First-principles data

| Crystal | Space group | Theory | Remark | Result |
|---|---|---|---|---|
| HfZrW2C4 | P2/m, No. 10 | r²SCAN+SOC | - | volume of the conventional unit cell 90.89 Å³; number of formula units Z 1 |
| MgHf4TiNi6 | Imm2, No. 44 | CHGNet 0.3.0 (machine-learned potential) | - | unit cell volume 369.8 Å³; number of formula units Z 2 |
| ZrPtSi2 | Pmc21, No. 26 | PET-OMat-S (machine-learned potential) | doubtful: it relaxed to a cell whose proportions differ from the given one's by over 8% | conventional cell volume 134.9 Å³; number of formula units Z 2; volume per atom 16.87 Å³ |
| ordered Ge0.375Sn0.375Si0.25 | Cm, No. 8 | SevenNet-l3i5 (machine-learned potential) | - | unit-cell volume 424.4 Å³; number of atoms in the cell 16 |
| RbNa2Te2 | P21/m | r²SCAN+rVV10 | - | unit cell volume (Z = 2) 359.0 Å³ |
| Ti2Nb2In | P4/nmm, No. 129 | DFT-r2SCAN | - | conventional cell volume 182.2 Å³; number of formula units Z 2 |
| Mn4GaPb3 | R3, No. 146 | DFT-PBEsol | - | unit cell volume (hexagonal axes, 24 atoms) 420.2 Å³ |
| Pt2Cu2Mn | R-3m, No. 166 | DFT-PBEsol | not the ground state | volume of the unit cell (hexagonal axes, Z = 3) 200.8 Å³ |
| Cr3Rh | Pm-3m, No. 221 | PET-OMat-S (machine-learned potential) | - | volume of the conventional unit cell (Z = 1) 49.34 Å³ |
| La3Pt2NiZnSn2 | Amm2 | DFT-PBEsol | - | unit cell volume (Z = 2) 393.1 Å³; volume per atom 21.84 Å³ |
| Pt2Ni2Cu5Al | C2, No. 5 | SevenNet-l3i5 (machine-learned potential) | - | cell volume (Z = 2) 253.0 Å³ |
| Ni3Si5As | P3m1, No. 156 | SevenNet-0 (machine-learned potential) | - | cell volume V 125.0 Å³; number of formula units Z 1 |